{"formula": "Na3AlH2P2O9", "sg": "C2/m, No. 12", "case": "p-type transport", "xc": "r²SCAN+SOC", "remark": "The holes are so heavy that they may hop rather than move in bands, which the calculation assumes", "Seebeck coefficient at 600 K (doping 1e+18 per cm³) [μV/K]": 762, "Seebeck coefficient at 600 K (doping 1e+19 per cm³) [μV/K]": 564, "Seebeck coefficient at 600 K (doping 1e+20 per cm³) [μV/K]": 364, "Seebeck coefficient at 600 K (doping 1e+21 per cm³) [μV/K]": 158}
{"formula": "MoLaO4F", "sg": "C2/m, No. 12", "xc": "HSE06 hybrid DFT", "computed band gap [eV]": 5.32}
{"formula": "TiSe2", "sg": "R-3m, No. 166", "xc": "r²SCAN+rVV10", "interband ε2 (0.5 eV)": 1.4, "interband ε2 (0.75 eV)": 10, "interband ε2 (1 eV)": 12, "interband ε2 (1.25 eV)": 13, "interband ε2 (1.5 eV)": 32, "interband ε2 (2 eV)": 7.1}
{"formula": "AlScN2", "sg": "Pmc21, No. 26", "case": "V_N center, 2a position (0, 0.18, 0.56), optimal growth conditions for forming this defect", "xc": "r²SCAN with HSE06 band edges", "formation energy with Fermi level in mid gap [eV]": 0.77}
{"formula": "Au7Ba2As", "sg": "P-4m2, No. 115", "xc": "r2SCAN meta-GGA", "colour CIELAB (L*)": 79, "colour CIELAB (a*)": 0.00, "colour CIELAB (b*)": 3, "colour CIELAB (C*)": 3}
{"formula": "Pd3Ni2Fe2", "sg": "C2/m, No. 12", "xc": "r2SCAN meta-GGA", "site moments (Fe) [μB]": 3.32, "site moments (Ni) [μB]": 0.85}
{"formula": "Ba4MgSi2N6", "sg": "Fddd", "case": "at 300 K", "xc": "r2SCAN meta-GGA", "frequency below which heat is carried in 100 nm grains (50%) [cm-1]": 131, "frequency below which heat is carried in 100 nm grains (90%) [cm-1]": 368}
{"formula": "Ag2CdSiSe4", "sg": "I-42m", "xc": "r²SCAN+rVV10", "band centre from the valence band top (filled shells, Se 4p) [eV]": -3.01}
{"formula": "Bi2Sr2O7", "sg": "Imma, No. 74", "xc": "r2SCAN meta-GGA", "volume [Å³/atom]": 15.2}
{"formula": "Al3Co", "sg": "P63/mmc, No. 194", "xc": "r2SCAN meta-GGA", "colour CIELAB (L*)": 76, "colour CIELAB (a*)": 0.00, "colour CIELAB (b*)": 2, "colour CIELAB (C*)": 2}
{"formula": "Hf3Br2Cl4", "sg": "P3m1, No. 156", "case": "-2.25% equibiaxial strain in (0001)", "xc": "rev-vdW-DF2", "electron effective mass [m_e]": 0.49}
{"formula": "AlHf3B8", "sg": "P6/mmm, No. 191", "xc": "r2SCAN meta-GGA", "states at the Fermi level [per eV per atom]": 0.13}
{"formula": "Mo4NbSc", "sg": "F-43m, No. 216", "xc": "r2SCAN meta-GGA", "plasma frequency [eV]": 4.81, "rms Fermi velocity [×10⁵ m/s]": 5.90, "resistivity times mean free path [×10⁻¹⁶ Ω m²]": 13.8}
{"formula": "Ti2CrF9", "sg": "C2, No. 5", "xc": "r²SCAN+SOC", "spin magnetisation [T]": 0.07}
{"formula": "BiMgSr2Sb", "sg": "Cmc21, No. 36", "case": "O_Sb center", "xc": "r²SCAN+rVV10 with HSE06 band edges", "unpaired electrons (charge +1)": 0.00, "unpaired electrons (charge 0)": 1, "unpaired electrons (charge -1)": 0.00}
{"formula": "Zn4Ca3Ba", "sg": "P4/mmm, No. 123", "xc": "r2SCAN meta-GGA", "states at the Fermi level [per eV per atom]": 0.69}